- GeSi3 (P2/m): DFT-HSE06 unit-cell volume (8 atoms) 165.8 Å³, volume per atom 20.73 Å³
- TiCo2PtSi5 (P3m1): DFT-r2SCAN unit-cell volume 126.6 Å³, number of atoms in the cell 9
- CaKSb (P4/nmm): DFT-r2SCAN unit-cell volume 235.5 Å³, number of formula units Z 2
- SnGa$_{3}$Ni$_{2}$Sc$_{6}$ (I4mm): DFT-r2SCAN unit-cell volume (24 atoms) 440.2 Å³
- HfTi$_{3}$ (Amm2): DFT-r2SCAN unit-cell volume 149.0 Å³, number of formula units Z 2
- FePtNi2 (Pmmm): EAM (force field) unit-cell volume 46.14 Å³, number of atoms in the cell 4, volume per atom 11.54 Å³
- ZnLa$_{2}$Ca (P4mm): DFT-r2SCAN unit-cell volume 129.5 Å³, number of atoms in the cell 4
- MgTi2Au3 (P4/mmm): DFT-r2SCAN unit-cell volume (Z = 1) 102.9 Å³, volume per atom 17.14 Å³
- RaSr3F8 (Pm-3m): DFT-r2SCAN unit-cell volume 210.2 Å³, number of formula units Z 1
- Mg$_{3}$Cd$_{3}$S$_{5}$Te (P3m1): r²SCAN+SOC unit-cell volume (12 atoms) 305.6 Å³
- BiDy$_{3}$Tl$_{4}$S$_{8}$ (R$\bar{3}$m): r²SCAN+rVV10 unit-cell volume (hexagonal axes) 1245 Å³, number of formula units Z 3
- Al$_{6}$P$_{3}$AsSb$_{2}$ (P3m1): PET-MAD-S 1.6 (machine-learned potential) unit-cell volume (Z = 1) 284.7 Å³
- hafnium oxide (HfO$_{2}$) (P4$_{2}$/nmc): DFT-PBEsol unit-cell volume 64.74 Å³, number of formula units Z 2
- OsTaTe$_{4}$ (Pmn2$_{1}$): r²SCAN+rVV10 unit-cell volume (24 atoms) 626.9 Å³
- RbSbS$_{2}$O$_{8}$ (R32): DFT-r2SCAN unit-cell volume (hexagonal axes) 554.4 Å³, number of atoms in the cell 36, volume per atom 15.40 Å³
- GaIn$_{2}$Ag$_{3}$O$_{6}$ (C2/m): MACE-MPA-0 (machine-learned potential) unit-cell volume 346.8 Å³, number of atoms in the cell 24